1. CoNiSn₄ (P4/mmm): LDA volume of the unit cell (Z = 1) 113.6 Å³, volume per atom 18.94 Å³